Calculated properties

Within r²SCAN+U, FeCs$_{3}$O$_{5}$ (I4/mcm) is found to have a mass density of 4.46 g cm⁻³ and an energy above the lowest-energy combination of other phases of 109 meV/atom.
tetragonal MgF$_{2}$ (-2% uniaxial strain along [001]) was studied in PET-MAD-S 1.6 (machine-learned potential), where its energy relative to the unstrained structure equals 2.466 meV/atom and its uniaxial stress (tension positive) equals -3.655 GPa.